crystal; symmetry; functional; formation energy [eV/atom]
ScAlB2N4; Pm; RPA@r2SCAN; -1.06
LuSc2InN4; Pmmm; PET-OMat-S (machine-learned potential); -1.37